DFT results

Q: What does r2SCAN give for Cs3Mn3InAsF9 in I-42m?
A: The net magnetic moment per formula unit is 0.00 μB.

Task: estimate the r²SCAN+U result for Li2MoO3 in C2/m.
Answer: net magnetic moment per formula unit 0.00 μB

Task: estimate the HSE06 result for Ni4Co4CN in P4/mmm (remark: another spin order may be lower).
Answer: net magnetic moment per formula unit 9.69 μB

Task: estimate the PBEsol result for MoCo7 in P-6m2 (remark: another spin order may be lower).
Answer: net magnetic moment per formula unit 6.81 μB